MgCd3Te4 (Amm2), (010) surface, ending in MgCdTe2 over Cd2Te2, from the bulk band edges by r2SCAN+rVV10 → conduction band minimum below the vacuum level 4.08 eV
(101)-oriented BaAl₂Te₄ surface (P4/nbm, tetragonal), 10.5 Å thick film by HSE (remark: doubtful: the cells may differ in a second way, such as a distortion that only some of them made, so their differences needn't come from the stated change) → conduction band minimum below the vacuum level 3.34 eV
alpha-Fe2O3 (R-3c), (0001) surface, ending in Fe over 3 O, from the bulk band edges by r2SCAN+U → conduction band minimum below the vacuum level 2.93 eV; vs experiment: Fe2O3 (α, R-3c): surface electron affinity 4.5 eV
TaWReS6, Cl substituting for S (next to 1 Re and 2 W) in a sheet, 1 in 30 by r2SCAN+rVV10 (remark: doubtful) → conduction band minimum below the vacuum level 4.52 eV
Hf₃S₅Te (P31m, trigonal), free-standing 2D crystal, 1-layer by r2SCAN+D3(BJ) → conduction band minimum below the vacuum level 4.91 eV
(101)-oriented YSeF surface (P4/nmm, tetragonal), 10.1 Å thick film by EV93 → conduction band minimum below the vacuum level 2.08 eV
(101)-oriented ordered Hf₀.₈₇₅Zr₀.₁₂₅O₂ surface (I-4m2, tetragonal), terminated by 2 O, with 2 O and 4 Hf beneath, from the bulk band edges by r²SCAN → conduction band minimum below the vacuum level 2.47 eV
(100)-oriented Rb₂SnTe₅ surface (I4/mcm, tetragonal), terminated by 2 Te, with Rb₂SnTe beneath, from the bulk band edges by HSE → conduction band minimum below the vacuum level 4.02 eV
(100)-oriented K₂CoCl₄ surface (P2₁/c, monoclinic), K-terminated, with Cl beneath, from the bulk band edges by r2SCAN+U+rVV10 → conduction band minimum below the vacuum level 2.37 eV
(100)-oriented Pb₄SnSSe₄ surface (I4/m, tetragonal), 19.1 Å thick film by LDA → conduction band minimum below the vacuum level 4.12 eV
YIn(BO3)2 (R-3), (10-14) surface, ending in O over O and YInB2O2, from the bulk band edges by r²SCAN → conduction band minimum below the vacuum level 2.43 eV
(100)-oriented ordered AlP₀.₄As₀.₆ surface (C2, monoclinic), 13.3 Å thick film by r²SCAN → conduction band minimum below the vacuum level 4.53 eV